Computed values

Within DFT-PBE, orthorhombic perovskite BaTiO3 is found to have a conventional cell volume (Z = 2) of 133.7 Å³. BaYO6I (space group P312) was studied in DFT-PBEsol, where its conventional cell volume equals 149.4 Å³, its number of formula units Z equals 1 and its volume per atom equals 16.60 Å³. Within MACE-MPA-0 (machine-learned potential), Y2Ni3MnGe4 (yttrium nickel manganese germanide) (space group P-4m2) is found to have a unit cell volume of 166.0 Å³ and a number of atoms in the cell of 10. Within MACE-MPA-0 (machine-learned potential), TiCo6Al5 intermetallic (space group Cmmm) is found to have a cell volume of 285.0 Å³ and a number of atoms in the cell of 24. Within optB88-vdW, Nb3Ta4Mo (space group P4/mmm) is found to have a unit cell volume (8 atoms) of 142.7 Å³ and a volume per atom of 17.84 Å³. InSn intermetallic (space group P63/mmc) was studied in MACE-MPA-0 (machine-learned potential), where its unit cell volume (Z = 2) equals 118.8 Å³. C (space group P43212) was studied in SevenNet-0 (machine-learned potential), where its unit cell volume equals 70.10 Å³, its number of atoms in the cell equals 12 and its volume per atom equals 5.842 Å³. Pb5Si2C3 (space group Cm) was studied in DFT-PBEsol, where its conventional cell volume (20 atoms) equals 426.8 Å³. GeH2ClI (space group Pna21) was studied in rVV10, where its unit cell volume equals 922.5 Å³ and its number of formula units Z equals 8. Within DFT-r2SCAN, Hf3CrAl2C2 (hafnium chromium aluminum carbide) (space group P3m1) (remark: doubtful: a missing or small moment may come from starting with too little spin, or none) is found to have a conventional cell volume (8 atoms) of 120.7 Å³. YCoC (yttrium cobalt carbide) (space group Cmcm) was studied in DFT-r2SCAN, where its unit cell volume (12 atoms) equals 194.0 Å³. Within DFT-PBEsol, Be2SiGeP3Sb (space group P1) is found to have a volume of the conventional unit cell of 149.0 Å³ and a number of formula units Z of 1. Within BEEF-vdW, FeNiSb (space group P-62m) (remark: not the ground state) is found to have a unit-cell volume (Z = 3) of 139.4 Å³ and a volume per atom of 15.49 Å³. Ba3Sr5Ca2Zn2 intermetallic (space group Imm2) was studied in r2SCAN+SOC, where its cell volume (24 atoms) equals 1124 Å³. Within DFT-PBE, DyCoSi (space group Pnma) is found to have a unit-cell volume (Z = 4) of 198.4 Å³ and a volume per atom of 16.53 Å³. Within DFT-r2SCAN, Sc2Ru3Ir intermetallic (space group R-3m) is found to have a unit cell volume (hexagonal axes) of 292.5 Å³, a number of atoms in the cell of 18 and a volume per atom of 16.25 Å³. Within DFT-PBEsol, BaS3 (space group P-421m) is found to have a cell volume of 190.4 Å³ and a number of atoms in the cell of 8. CrHfNSe2 (space group P-3m1) was studied in r2SCAN+rVV10, where its unit-cell volume (Z = 2) equals 176.8 Å³. Within DFT-r2SCAN, VNiAs (space group Pnma) is found to have a volume of the conventional unit cell of 158.8 Å³ and a number of atoms in the cell of 12. HeMg12 (space group P-31m) was studied in DFT-r2SCAN, where its unit-cell volume equals 286.3 Å³ and its number of atoms in the cell equals 13. Within DFT-HSE06, ScMgPtIn (space group F-43m) is found to have a cell volume V of 290.9 Å³ and a number of atoms in the cell of 16. Within DFT-PBEsol, RbKNaCuF6 (space group F-43m) is found to have a unit cell volume (Z = 4) of 575.4 Å³. Within AM05, TiHf8 intermetallic (space group P6/mmm) is found to have a unit cell volume of 188.2 Å³, a number of atoms in the cell of 9 and a volume per atom of 20.91 Å³. Within DFT-PBEsol, KNdO2 (potassium neodymium oxide) (space group R-3m) is found to have a cell volume V (hexagonal axes) of 202.7 Å³, a number of formula units Z of 3 and a volume per atom of 16.89 Å³.